Calculated properties

At the r²SCAN level, Li2GeI4 [C2/m] shows a mean distance from the Ge site to its 6 nearest neighbours of 3.027 Å.